Calculated properties

Calculations on AuCuSb₂Se₄ in I-4 with PBEsol+D3(BJ) (remark: doubtful: it relaxed to a cell whose proportions differ from the given one's by over 8%) yield a computed electronic band gap of 0.02 eV.